Calculations on amorphous Si0.64Ta0.36O2.18 with DFT-HSE06 (remark: a learned potential made the glass) yield a theoretical band gap E_g including band-tail states of 5.264 eV.
Calculations on amorphous Zr–O (33.3 at.% Zr and 66.7 at.% O) with DFT-HSE06 (remark: a learned potential made the glass) yield a theoretical E_g including band tails of 5.21 eV.
Calculations on amorphous Sr0.5Si0.3Al0.2O1.4 with DFT-HSE06 (remark: a learned potential made the glass) yield a theoretical band gap E_g including band-tail states of 5.056 eV.